{"compound": "Cd2 Ge1 S4", "space_group": "I-42m, No. 121", "method": "PBEsol", "ΔEf [eV per atom]": -0.51}
{"compound": "B6 La1", "space_group": "Pm-3m, No. 221", "method": "PET-OMAD-S (machine-learned potential)", "ΔEf [eV per atom]": -0.39, "experiment": "formation enthalpy = -400.4 kJ/mol (298 K, solution calorimetry in Pt)"}
{"compound": "As2 Cr1 Mn2 O2 Sr2", "space_group": "I4/mmm, No. 139", "method": "r2SCAN", "ΔEf [eV per atom]": -1.68}
{"compound": "Ba1 Po1", "space_group": "Fm-3m, No. 225", "method": "r2SCAN+rVV10", "ΔEf [eV per atom]": -1.86}
{"compound": "LiMgAs", "space_group": "F-43m", "method": "HSE06", "ΔEf [eV per atom]": -0.85}
{"compound": "BaTaN2", "space_group": "P4/nmm", "method": "r2SCAN", "ΔEf [eV per atom]": -1.18}
{"compound": "H1 I1 Lu1", "space_group": "R-3m, No. 166", "method": "r2SCAN+rVV10", "ΔEf [eV per atom]": -1.08}
{"compound": "Na2MgIn2S5", "space_group": "R3m", "method": "r2SCAN", "ΔEf [eV per atom]": -1.19}
{"compound": "Cs6 S11", "space_group": "P1, No. 1", "method": "r2SCAN+rVV10", "ΔEf [eV per atom]": -0.88}
{"compound": "Al1 N1 Ti1", "space_group": "I-4m2, No. 119", "method": "PBEsol", "ΔEf [eV per atom]": -0.87}
{"compound": "F6 Rb3 Sc1", "space_group": "R-3, No. 148", "method": "r2SCAN", "ΔEf [eV per atom]": -3.54}
{"compound": "Be4 C4 Mo1 Ti1", "space_group": "P63/mmc, No. 194", "method": "r2SCAN", "ΔEf [eV per atom]": -0.40}